Simulation summary

We ran r2SCAN+rVV10 on amorphous Ge23Se39Te38 (remark: a learned potential made the glass) and found that its phonon entropy at 300 K is 5.33 k_B per atom and its zero-point energy per atom is 24.0 meV/atom.
When amorphous SiNO (atomic ratio Si:N:O = 47:43:10, 2.589 g/cm3) is calculated with r2SCAN+rVV10 (remark: a learned potential made the glass), the phonon entropy at 300 K is 1.41 k_B per atom and the zero-point energy per atom is 101 meV/atom.
We ran r2SCAN+rVV10 on amorphous SiAsSe (atomic ratio Si:As:Se = 23:27:50) (remark: a learned potential made the glass) and found that its phonon entropy at 300 K is 4.29 k_B per atom and its zero-point energy per atom is 36.2 meV/atom.
We ran r2SCAN+rVV10 on amorphous SiNOH (atomic ratio Si:N:O:H = 58:15:10:17, 2.235 g/cm3) (remark: a learned potential made the glass) and found that its phonon entropy at 300 K is 1.77 k_B per atom and its zero-point energy per atom is 107 meV/atom.
We ran r2SCAN+rVV10 on amorphous Al66Y34 oxide (remark: a learned potential made the glass) and found that its phonon entropy at 300 K is 1.96 k_B per atom and its zero-point energy per atom is 80.3 meV/atom.
When TiWB glass (atomic ratio Ti:W:B = 63:23:14) is calculated with DFT (r2SCAN) (remark: a learned potential made the glass; some cells are partly ordered), the phonon entropy at 300 K is 3.46 k_B per atom and the zero-point energy per atom is 42.2 meV/atom.
We ran DFT (r2SCAN) on TaTi glass (atomic ratio Ta:Ti = 51:49) (remark: a learned potential made the glass; some cells are partly ordered) and found that its phonon entropy at 300 K is 4.43 k_B per atom and its zero-point energy per atom is 28.2 meV/atom.
We ran r2SCAN+rVV10 on amorphous Ge21Sn6Te38Se35 (remark: a learned potential made the glass) and found that its phonon entropy at 300 K is 5.39 k_B per atom and its zero-point energy per atom is 23.1 meV/atom.
When amorphous Zr11.4Hf9.3Y7.3Ti6.6O65.5 is calculated with r2SCAN+rVV10 (remark: a learned potential made the glass), the phonon entropy at 300 K is 2.32 k_B per atom and the zero-point energy per atom is 68.0 meV/atom.
When amorphous GeSiSeS (atomic ratio Ge:Si:Se:S = 14:20:50:16) is calculated with r2SCAN+rVV10 (remark: a learned potential made the glass), the phonon entropy at 300 K is 4.14 k_B per atom and the zero-point energy per atom is 39.0 meV/atom.
When NiCoTa glass (atomic ratio Ni:Co:Ta = 55:34:11) is calculated with DFT (r2SCAN) (remark: a learned potential made the glass; some cells are partly ordered), the phonon entropy at 300 K is 3.73 k_B per atom and the zero-point energy per atom is 35.1 meV/atom.
We ran r2SCAN+rVV10 on amorphous Hf40Y23Al21Zr16 oxynitride with 7% N (remark: a learned potential made the glass) and found that its phonon entropy at 300 K is 2.30 k_B per atom and its zero-point energy per atom is 70.1 meV/atom.
When amorphous Hf–Al–Zr–O–N (14.2 at.% Hf, 13.8 at.% Al, 11.4 at.% Zr, 37.5 at.% O and 23 at.% N) is calculated with r2SCAN+rVV10 (remark: a learned potential made the glass), the phonon entropy at 300 K is 2.14 k_B per atom and the zero-point energy per atom is 75.3 meV/atom.
We ran DFT (r2SCAN) on FeYB glass (atomic ratio Fe:Y:B = 56:20:24) (remark: a learned potential made the glass) and found that its phonon entropy at 300 K is 3.31 k_B per atom and its zero-point energy per atom is 47.1 meV/atom.
When amorphous Si–O–N (37.2 at.% Si, 39.6 at.% O and 23.2 at.% N) is calculated with r2SCAN+rVV10 (remark: a learned potential made the glass), the phonon entropy at 300 K is 1.44 k_B per atom and the zero-point energy per atom is 107 meV/atom.
When amorphous Al19.4Hf9.9Y8.7O62 is calculated with r2SCAN+rVV10 (remark: a learned potential made the glass), the phonon entropy at 300 K is 2.08 k_B per atom and the zero-point energy per atom is 76.9 meV/atom.
When amorphous Si55N28C12H5 at 2.424 g/cm³ is calculated with r2SCAN+rVV10 (remark: a learned potential made the glass), the phonon entropy at 300 K is 1.52 k_B per atom and the zero-point energy per atom is 99.6 meV/atom.
When amorphous Al24.8La9.9Ca6.6O58.7 is calculated with r2SCAN+rVV10 (remark: a learned potential made the glass), the phonon entropy at 300 K is 2.19 k_B per atom and the zero-point energy per atom is 76.3 meV/atom.
We ran r2SCAN+rVV10 on amorphous As42S58 (remark: a learned potential made the glass) and found that its phonon entropy at 300 K is 4.13 k_B per atom and its zero-point energy per atom is 36.9 meV/atom.
We ran r2SCAN+rVV10 on amorphous Hf22.7La12.8O64.5 (remark: a learned potential made the glass) and found that its phonon entropy at 300 K is 2.71 k_B per atom and its zero-point energy per atom is 61.0 meV/atom.
When amorphous Si24.1Zn6.6Al5.8O63.5 is calculated with r2SCAN+rVV10 (remark: a learned potential made the glass), the phonon entropy at 300 K is 1.85 k_B per atom and the zero-point energy per atom is 96.4 meV/atom.
We ran r2SCAN+rVV10 on amorphous La52Hf48 oxide (remark: a learned potential made the glass) and found that its phonon entropy at 300 K is 2.85 k_B per atom and its zero-point energy per atom is 57.7 meV/atom.
We ran r2SCAN+rVV10 on amorphous BC (atomic ratio B:C = 15:85, 3.274 g/cm3) (remark: a learned potential made the glass; the glass is under strong stress) and found that its phonon entropy at 300 K is 0.453 k_B per atom and its zero-point energy per atom is 168 meV/atom.
When amorphous GeAsTe (atomic ratio Ge:As:Te = 40:21:39) is calculated with r2SCAN+rVV10 (remark: a learned potential made the glass), the phonon entropy at 300 K is 5.15 k_B per atom and the zero-point energy per atom is 23.6 meV/atom.
When amorphous Si26.1B8.7O65.2 is calculated with r2SCAN+rVV10 (remark: a learned potential made the glass; the cells have voids), the phonon entropy at 300 K is 1.67 k_B per atom and the zero-point energy per atom is 111 meV/atom.
When amorphous Al51Si20Y15La14 oxide is calculated with r2SCAN+rVV10 (remark: a learned potential made the glass), the phonon entropy at 300 K is 1.97 k_B per atom and the zero-point energy per atom is 84.1 meV/atom.
We ran r2SCAN+rVV10 on amorphous Si24.6B5.3Y5.3O64.9 (remark: a learned potential made the glass) and found that its phonon entropy at 300 K is 1.82 k_B per atom and its zero-point energy per atom is 102 meV/atom.
We ran r2SCAN+rVV10 on amorphous La21.4Hf15.5O63.1 (remark: a learned potential made the glass) and found that its phonon entropy at 300 K is 2.90 k_B per atom and its zero-point energy per atom is 56.3 meV/atom.
We ran r2SCAN+rVV10 on amorphous Si71La19Sr10 oxide (remark: a learned potential made the glass) and found that its phonon entropy at 300 K is 2.07 k_B per atom and its zero-point energy per atom is 90.9 meV/atom.
When amorphous Si19.7La9.5Ba8.7O62.2 is calculated with r2SCAN+rVV10 (remark: a learned potential made the glass), the phonon entropy at 300 K is 2.48 k_B per atom and the zero-point energy per atom is 79.5 meV/atom.
When amorphous MoWBN (atomic ratio Mo:W:B:N = 37:13:40:10) is calculated with DFT (r2SCAN) (remark: a learned potential made the glass), the phonon entropy at 300 K is 2.44 k_B per atom and the zero-point energy per atom is 68.4 meV/atom.
When MgCuAg glass (atomic ratio Mg:Cu:Ag = 70:24:6) is calculated with DFT (r2SCAN) (remark: a learned potential made the glass), the phonon entropy at 300 K is 3.97 k_B per atom and the zero-point energy per atom is 32.9 meV/atom.